MACE-MPA-0+D3(BJ) (machine-learned potential) run on stannic oxide (SnO₂) (space group Fd3̄m, cubic) finished: unit cell volume (24 atoms) = 715.7 Å³
SevenNet-0 (machine-learned potential) run on sodium ferrite (NaFeO₂) (space group P2/c, monoclinic) finished: unit cell volume = 88.15 Å³, number of formula units Z = 2
HSE03 run on LaAuGa₂ (space group R3̄m, rhombohedral) finished: unit cell volume (hexagonal axes, 12 atoms) = 268.7 Å³, volume per atom = 22.39 Å³
PBEsol run on HgZn₇Te₈ (space group P3m1, trigonal) finished: unit cell volume = 458.9 Å³, number of formula units Z = 1
MACE-MPA-0 (machine-learned potential) run on NiTi₂ (space group Fm3̄m, cubic) finished: unit cell volume = 194.7 Å³, number of formula units Z = 4, volume per atom = 16.22 Å³
HISS run on MgS (space group R3m) finished: unit cell volume (hexagonal axes, 18 atoms) = 405.3 Å³, volume per atom = 22.52 Å³
HSE12s run on MgCuSTe (space group P4/mmm, tetragonal) finished: unit cell volume (4 atoms) = 79.82 Å³
r2SCAN+D3(BJ) run on Ca₂AgN (space group Cmcm, orthorhombic) finished: unit cell volume = 315.3 Å³, number of atoms in the cell = 16
rigid-ion Morse (force field) run on TiSi₃O₈ (space group C2/m, monoclinic) finished: unit cell volume = 212.4 Å³, number of formula units Z = 2
PBEsol run on GeSi₇C₈ (space group P3m1, trigonal) finished: unit cell volume = 168.4 Å³, number of formula units Z = 1, volume per atom = 10.52 Å³
r²SCAN run on SrDyCuSe3 (space group Pnma) finished: unit cell volume = 587.0 Å³, number of formula units Z = 4, volume per atom = 24.46 Å³
HISS run on Hf₂ZrGa₃ (space group Cmmm, orthorhombic) finished: unit cell volume (Z = 2) = 219.0 Å³
SevenNet-l3i5 (machine-learned potential) run on ZrCu (space group R3̄m, rhombohedral) (remark: doubtful: it relaxed to a cell whose proportions differ from the given one's by over 8%) finished: unit cell volume (hexagonal axes, 6 atoms) = 112.3 Å³
r2SCAN+rVV10 run on NaRaF₃ (space group Pm3̄m, cubic) finished: unit cell volume (5 atoms) = 76.15 Å³
r2SCAN-L run on ZrAl₂Si₂ (space group P3̄m1, trigonal) finished: unit cell volume (Z = 1) = 90.18 Å³, volume per atom = 18.04 Å³
PET-OMat-S (machine-learned potential) run on alpha-zirconium finished: unit cell volume (2 atoms) = 46.80 Å³
r²SCAN run on InAl₄N₅ (space group P2₁, monoclinic) finished: unit cell volume = 225.6 Å³, number of formula units Z = 2
r2SCAN-L run on IrPS (space group Pmn21) finished: unit cell volume (Z = 2) = 95.27 Å³
r²SCAN run on Zr₃TaN₄ (space group R3̄m, rhombohedral) finished: unit cell volume (hexagonal axes) = 279.6 Å³, number of formula units Z = 3
r2SCAN+rVV10 run on CaPbS₂ (space group Cmmm, orthorhombic) finished: unit cell volume = 1580 Å³, number of formula units Z = 16
r²SCAN run on Ac6O8(O2) (space group P-1) finished: unit cell volume (Z = 1) = 298.4 Å³
r2SCAN+rVV10 run on BiTeCl (space group Pnma) finished: unit cell volume (12 atoms) = 356.2 Å³
PBEsol run on LiHfPtAl (space group F-43m) finished: unit cell volume (Z = 4) = 244.8 Å³
LDA run on Pb₃SnO₄ (space group Imma, orthorhombic) finished: unit cell volume (32 atoms) = 603.6 Å³